[HSE06] B8 BaO: cell length a = 3.781 Å, c = 6.594 Å, volumetric mass density = 6.238 g/cc, average nearest-neighbour interatomic distance = 2.735 Å; vs experimental value: BaO (rock salt, Fm-3m): density 5.992 g/cm³ (298 K, X-ray density)
[r2SCAN] Gd4N2SeS2 (C2/m, monoclinic): formation energy = -2.11 eV atom⁻¹
[PET-OMAD-S (machine-learned potential)] LaMg4Ge3 (P4/mmm, tetragonal): lowest zone-center optical phonon frequency (negative if imaginary) = 74.85 cm⁻¹
[r2SCAN+rVV10] MgCdTeSe (R3m, rhombohedral): ∂E_g/∂p = 44.5 meV/GPa, theoretical band gap volume deformation potential = -1.99 eV, theoretical volume deformation potential of the minimum direct band gap = -1.99 eV, K = 44.6 GPa
[r2SCAN+rVV10 with HSE06 band edges] rhombohedral Cs2O (0001) with an α-Al (111) overlayer (remark: this method failed a lab check: a barrier's change between two metals on one substrate): Φ_Bn = 1.65 eV, Φ_Bp = 0.616 eV
[r2SCAN+rVV10 with HSE06 band edges] orthorhombic inverse perovskite Sr3SiO (001)/cubic SrTiO3 (110): VBO (Sr3SiO − SrTiO3) = 3.51 eV, CBO (Sr3SiO − SrTiO3) = 0.86 eV
[r2SCAN] TiNb2Ge6 (C222): shear modulus μ = 115 GPa, Young's modulus = 274 GPa, negative ratio of transverse to axial strain = 0.19, volumetric mass density = 7.71 g/cc, K = 145 GPa, universal anisotropy index A^U = 0.10
[r2SCAN+rVV10] Rb3IrO2 (Pnnm, orthorhombic): convex hull distance ΔE_hull = 75 meV per atom, energy of cohesion = 3.64 eV atom⁻¹, volumetric mass density = 5.38 g/cc, E_form (SOC) = -0.998 eV atom⁻¹
[optB88-vdW] vulcanite CuTe (remark: without LO-TO splitting): top zone-centre optical mode = 207 cm⁻¹
[r2SCAN] La3CoSn2 (Pnma, orthorhombic): nearest-neighbour Co–Sn distance = 2.71 Å, nearest-neighbour La–Co distance = 3.06 Å
[r2SCAN] Ca6HfO8 (Fm-3m, cubic): mean coefficient of linear thermal expansion at 1000 K = 12.9 10⁻⁶/K, mean coefficient of linear thermal expansion at 1300 K = 12.9 10⁻⁶/K
[r2SCAN+rVV10] a-As0.24Te0.76: phonon heat capacity C_v(100 K) in the harmonic approximation = 0.178 J g⁻¹ K⁻¹, phonon heat capacity C_v(150 K) in the harmonic approximation = 0.197 J g⁻¹ K⁻¹, phonon heat capacity C_v(200 K) in the harmonic approximation = 0.205 J g⁻¹ K⁻¹, phonon heat capacity C_v(250 K) in the harmonic approximation = 0.209 J g⁻¹ K⁻¹, phonon heat capacity C_v(300 K) in the harmonic approximation = 0.211 J g⁻¹ K⁻¹, phonon heat capacity C_v(400 K) in the harmonic approximation = 0.214 J g⁻¹ K⁻¹